r²SCAN+rVV10 predicts that C12H28O4P2S4 [P-1, No. 2] has a P-site Vzz of -4.22 ×10²¹ V/m² and an EFG asymmetry parameter η at the P site of 0.49.